HSE06 with spin–orbit coupling run on Be1 Sb2 Si1 (I-42d, tetragonal) finished: undoped carriers of each sign (600 K) = 2.3e+16 per cm³, undoped carriers of each sign (900 K) = 5.1e+17 per cm³
DFT-HSE06 run on half-Heusler HfPdSn (F-43m, cubic) finished: calculated band gap = 0.57 eV